Simulation summary

Zn₂Sn₂AsBi₂Sb (P1, triclinic); r2SCAN meta-GGA; unit cell volume: 250.5 Å³; number of formula units Z: 1; volume per atom: 31.31 Å³
ordered Ta₀.₅Nb₀.₅P (Imm2, orthorhombic); DFT-LDA; unit cell volume (8 atoms): 122.1 Å³
SrAu₃Al₂ intermetallic (P6/mmm, hexagonal); r2SCAN meta-GGA; unit cell volume (6 atoms): 122.2 Å³
calcium lutetium scandium oxide CaLuScO₄ (Pmc2₁, orthorhombic); r2SCAN meta-GGA; unit cell volume (14 atoms): 174.6 Å³
ordered Mg₀.₅Cd₀.₅S (R3̄m, rhombohedral); r2SCAN meta-GGA; unit cell volume (hexagonal axes): 289.9 Å³; number of atoms in the cell: 12
BPO₄ (P1, triclinic); MACE-MPA-0 (machine-learned potential); unit cell volume (Z = 3): 193.9 Å³
strontium zirconium oxide Sr₃Zr₂O₇ (I4/mmm, tetragonal); r2SCAN meta-GGA; unit cell volume (24 atoms): 360.0 Å³
C₂₈H₂₈N₂O₄ (P1̄, triclinic); r2SCAN+rVV10; unit cell volume: 541.3 Å³; number of formula units Z: 1
Ga₄PAsSb₂ (I4̄2m, tetragonal); DFT (PBEsol); unit cell volume: 792.3 Å³; number of formula units Z: 4
SiO2 (P212121); DFT (PBE); unit cell volume (Z = 8): 366.8 Å³
NOCl (Pnma, orthorhombic); MACE-MPA-0+D3(BJ) (machine-learned potential); unit cell volume: 243.7 Å³; number of atoms in the cell: 12
CaEu2Pt2 (P-3m1); DFT (PBE); unit cell volume (Z = 1): 151.3 Å³
Ti₃S₂Se₄ (P3m1, trigonal); BEEF-vdW; unit cell volume (Z = 1): 207.2 Å³
Zr4S5Se3 (Pm); BEEF-vdW; unit cell volume: 311.7 Å³; number of formula units Z: 1
cesium rhenium oxide CsRe₂O₆ (Cmmm, orthorhombic); r2SCAN meta-GGA; unit cell volume (Z = 2): 271.4 Å³
ScPtCdAl intermetallic (F4̄3m, cubic); DFT-LDA; unit cell volume: 267.4 Å³; number of atoms in the cell: 16